Calculated properties

Al4GeS7 in Pmn21, at T = 300 K by r²SCAN => lattice thermal conductivity 0.68 W/(m K), isotopically pure lattice thermal conductivity 0.69 W/(m K), lattice thermal conductivity in 100 nm grains 0.66 W/(m K), lattice thermal diffusivity 0.46 mm²/s, isochoric heat capacity 1.48 MJ/(m³ K), heat capacity weighted anharmonic linewidth percent of frequency 6.9
KPr(SeO4)2 in P21/c, at T = 300 K by r²SCAN => lattice thermal conductivity 1.1 W/(m K), isotopically pure lattice thermal conductivity 1.1 W/(m K), lattice thermal conductivity in 100 nm grains 0.95 W/(m K), lattice thermal diffusivity 0.52 mm²/s, isochoric heat capacity 2.07 MJ/(m³ K), heat capacity weighted anharmonic linewidth percent of frequency 3.4
AsP5 in Cm, at T = 300 K by r2SCAN+rVV10 => lattice thermal conductivity 21 W/(m K), isotopically pure lattice thermal conductivity 21 W/(m K), lattice thermal conductivity in 100 nm grains 11 W/(m K), lattice thermal diffusivity 12 mm²/s, isochoric heat capacity 1.71 MJ/(m³ K), heat capacity weighted anharmonic linewidth percent of frequency 0.44
AgZnIrF6 in P-31c, at T = 300 K by r²SCAN => lattice thermal conductivity 1.6 W/(m K), isotopically pure lattice thermal conductivity 1.6 W/(m K), lattice thermal conductivity in 100 nm grains 1.4 W/(m K), lattice thermal diffusivity 0.63 mm²/s, isochoric heat capacity 2.48 MJ/(m³ K), heat capacity weighted anharmonic linewidth percent of frequency 4.0
AlAsO3 in R-3, at T = 600 K by r2SCAN+rVV10 => lattice thermal conductivity 15 W/(m K), isotopically pure lattice thermal conductivity 15 W/(m K), lattice thermal conductivity in 100 nm grains 8.9 W/(m K), lattice thermal diffusivity 5.0 mm²/s, isochoric heat capacity 3.02 MJ/(m³ K), heat capacity weighted anharmonic linewidth percent of frequency 2.2
LaSeF in P63/mmc, at T = 300 K by r²SCAN => lattice thermal conductivity 5.2 W/(m K), isotopically pure lattice thermal conductivity 5.3 W/(m K), lattice thermal conductivity in 100 nm grains 4.1 W/(m K), lattice thermal diffusivity 2.8 mm²/s, isochoric heat capacity 1.83 MJ/(m³ K), heat capacity weighted anharmonic linewidth percent of frequency 1.3
Ho6WO12 in R-3, at T = 300 K by r²SCAN => lattice thermal conductivity 4.2 W/(m K), isotopically pure lattice thermal conductivity 4.2 W/(m K), lattice thermal conductivity in 100 nm grains 2.8 W/(m K), lattice thermal diffusivity 1.7 mm²/s, isochoric heat capacity 2.48 MJ/(m³ K), heat capacity weighted anharmonic linewidth percent of frequency 2.4
GaCrTeO6 in P42nm, at T = 600 K by r2SCAN+U => lattice thermal conductivity (a) 11 W/(m K), lattice thermal conductivity (b) 11 W/(m K), lattice thermal conductivity (c) 13 W/(m K)
α-ZnP2 in P43212, at T = 600 K by r²SCAN => lattice thermal conductivity (a) 9.3 W/(m K), lattice thermal conductivity (b) 9.3 W/(m K), lattice thermal conductivity (c) 8.2 W/(m K)
TiAl3-type Pd3In in I4/mmm, at 600 K by r²SCAN (remark: metallic, and in good metals electrons carry most of the heat; by r2SCAN, their part is 170 W/(m K) at 300 K; the lattice part leaves out scattering by electrons, so may be too high) => lattice thermal conductivity 2.9 W/(m K), isotopically pure lattice thermal conductivity 3.0 W/(m K), lattice thermal conductivity in 100 nm grains 2.7 W/(m K), lattice thermal diffusivity 1.1 mm²/s, isochoric heat capacity 2.57 MJ/(m³ K), heat capacity weighted anharmonic linewidth percent of frequency 5.5
GdZnPO in R-3m, at 600 K by r²SCAN => lattice thermal conductivity (a) 4.7 W/(m K), lattice thermal conductivity (b) 4.7 W/(m K), lattice thermal conductivity (c) 2.6 W/(m K)
CuCd2(PO4)2 in P-1, at T = 600 K by r²SCAN => lattice thermal conductivity 2.0 W/(m K), isotopically pure lattice thermal conductivity 2.0 W/(m K), lattice thermal conductivity in 100 nm grains 1.7 W/(m K), lattice thermal diffusivity 0.69 mm²/s, isochoric heat capacity 2.88 MJ/(m³ K), heat capacity weighted anharmonic linewidth percent of frequency 5.2
ZnInGaS4 in I-4, at T = 300 K by r²SCAN => lattice thermal conductivity 10 W/(m K), isotopically pure lattice thermal conductivity 10 W/(m K), lattice thermal conductivity in 100 nm grains 4.3 W/(m K), lattice thermal diffusivity 6.3 mm²/s, isochoric heat capacity 1.64 MJ/(m³ K), heat capacity weighted anharmonic linewidth percent of frequency 1.1
NbO2 in C2/m, at T = 600 K by r²SCAN => lattice thermal conductivity 5.2 W/(m K), isotopically pure lattice thermal conductivity 5.2 W/(m K), lattice thermal conductivity in 100 nm grains 3.8 W/(m K), lattice thermal diffusivity 1.8 mm²/s, isochoric heat capacity 2.83 MJ/(m³ K), heat capacity weighted anharmonic linewidth percent of frequency 2.9
Ga2S3 in I41md, at T = 300 K by r2SCAN+rVV10 => lattice thermal conductivity (a) 5.7 W/(m K), lattice thermal conductivity (b) 5.7 W/(m K), lattice thermal conductivity (c) 4.7 W/(m K)
Ga4CO4 in Cmc21, at T = 600 K by r²SCAN => lattice thermal conductivity 8.5 W/(m K), isotopically pure lattice thermal conductivity 8.5 W/(m K), lattice thermal conductivity in 100 nm grains 4.8 W/(m K), lattice thermal diffusivity 3.1 mm²/s, isochoric heat capacity 2.78 MJ/(m³ K), heat capacity weighted anharmonic linewidth percent of frequency 1.9
ordered CdSn0.5Ge0.5P2 in I-4, at T = 600 K by r²SCAN => lattice thermal conductivity (a) 5.9 W/(m K), lattice thermal conductivity (b) 5.9 W/(m K), lattice thermal conductivity (c) 5.5 W/(m K)
Co2FeS4 in Fd-3m, at T = 300 K by r²SCAN => lattice thermal conductivity 15 W/(m K), isotopically pure lattice thermal conductivity 15 W/(m K), lattice thermal conductivity in 100 nm grains 8.2 W/(m K), lattice thermal diffusivity 6.5 mm²/s, isochoric heat capacity 2.34 MJ/(m³ K), heat capacity weighted anharmonic linewidth percent of frequency 0.62
Sr3SiO5 in P4/ncc, at T = 300 K by r²SCAN => lattice thermal conductivity (a) 1.9 W/(m K), lattice thermal conductivity (b) 1.9 W/(m K), lattice thermal conductivity (c) 1.6 W/(m K)
ZnBeTe2 in Cm, at T = 300 K by r2SCAN+rVV10 => lattice thermal conductivity (a) 14 W/(m K), lattice thermal conductivity (b) 18 W/(m K), lattice thermal conductivity (c) 16 W/(m K)
green phase BaHo2CuO5, at T = 600 K by r²SCAN => lattice thermal conductivity 2.4 W/(m K), isotopically pure lattice thermal conductivity 2.4 W/(m K), lattice thermal conductivity in 100 nm grains 2.0 W/(m K), lattice thermal diffusivity 0.82 mm²/s, isochoric heat capacity 2.93 MJ/(m³ K), heat capacity weighted anharmonic linewidth percent of frequency 4.9
TlSr2NbO6 in P21/c, at 300 K by r²SCAN => lattice thermal conductivity 2.7 W/(m K), isotopically pure lattice thermal conductivity 2.7 W/(m K), lattice thermal conductivity in 100 nm grains 2.1 W/(m K), lattice thermal diffusivity 1.1 mm²/s, isochoric heat capacity 2.47 MJ/(m³ K), heat capacity weighted anharmonic linewidth percent of frequency 4.1
RbGeIO6 in P312, at T = 600 K by r²SCAN => lattice thermal conductivity (a) 3.9 W/(m K), lattice thermal conductivity (b) 3.9 W/(m K), lattice thermal conductivity (c) 0.73 W/(m K)
Al2TeS4 in I4/m, at T = 600 K by r²SCAN => lattice thermal conductivity 3.2 W/(m K), isotopically pure lattice thermal conductivity 3.2 W/(m K), lattice thermal conductivity in 100 nm grains 2.3 W/(m K), lattice thermal diffusivity 1.9 mm²/s, isochoric heat capacity 1.67 MJ/(m³ K), heat capacity weighted anharmonic linewidth percent of frequency 4.1
ordered Mg0.5Hg0.5O in C2/c, at T = 600 K by r²SCAN => lattice thermal conductivity 5.6 W/(m K), isotopically pure lattice thermal conductivity 5.6 W/(m K), lattice thermal conductivity in 100 nm grains 4.5 W/(m K), lattice thermal diffusivity 1.9 mm²/s, isochoric heat capacity 3.00 MJ/(m³ K), heat capacity weighted anharmonic linewidth percent of frequency 5.7
KNaSi2O5 in P21/c, at 600 K by r²SCAN => lattice thermal conductivity (a) 2.3 W/(m K), lattice thermal conductivity (b) 1.1 W/(m K), lattice thermal conductivity (c) 0.98 W/(m K)
monticellite (CaMgSiO4) in Pnma, at T = 600 K by r²SCAN => lattice thermal conductivity (a) 2.7 W/(m K), lattice thermal conductivity (b) 4.0 W/(m K), lattice thermal conductivity (c) 4.1 W/(m K)
Sr2ZnN2 in I4/mmm, at T = 300 K by r²SCAN => lattice thermal conductivity 7.2 W/(m K), isotopically pure lattice thermal conductivity 7.4 W/(m K), lattice thermal conductivity in 100 nm grains 5.1 W/(m K), lattice thermal diffusivity 3.8 mm²/s, isochoric heat capacity 1.89 MJ/(m³ K), heat capacity weighted anharmonic linewidth percent of frequency 2.1
Cu2Sc2Ge4O13 in P21/m, at T = 300 K by r²SCAN => lattice thermal conductivity 3.6 W/(m K), isotopically pure lattice thermal conductivity 3.6 W/(m K), lattice thermal conductivity in 100 nm grains 2.5 W/(m K), lattice thermal diffusivity 1.5 mm²/s, isochoric heat capacity 2.41 MJ/(m³ K), heat capacity weighted anharmonic linewidth percent of frequency 2.3
Al2SiO4F2 in Pnma, at 300 K by r²SCAN => lattice thermal conductivity 25 W/(m K), isotopically pure lattice thermal conductivity 25 W/(m K), lattice thermal conductivity in 100 nm grains 13 W/(m K), lattice thermal diffusivity 9.0 mm²/s, isochoric heat capacity 2.77 MJ/(m³ K), heat capacity weighted anharmonic linewidth percent of frequency 0.63 [expt.: thermal conductivity = 23.4 W/(m K) (topaz, 273 K, mineral)]
Hg2SiTe4 in I-4, at T = 300 K by r2SCAN+rVV10 => lattice thermal conductivity 1.2 W/(m K), isotopically pure lattice thermal conductivity 1.2 W/(m K), lattice thermal conductivity in 100 nm grains 0.65 W/(m K), lattice thermal diffusivity 0.94 mm²/s, isochoric heat capacity 1.24 MJ/(m³ K), heat capacity weighted anharmonic linewidth percent of frequency 3.1
Gd6BiO12 in R-3, at T = 600 K by r²SCAN (remark: metallic, and in good metals electrons carry most of the heat; the lattice part leaves out scattering by electrons, so may be too high) => lattice thermal conductivity (a) 2.8 W/(m K), lattice thermal conductivity (b) 2.8 W/(m K), lattice thermal conductivity (c) 3.1 W/(m K)